Simulation summary

Formula	Space group	Method	Magnetic moment per formula unit [μB]
AgCuMnTe2	Cc	r2SCANh	0.00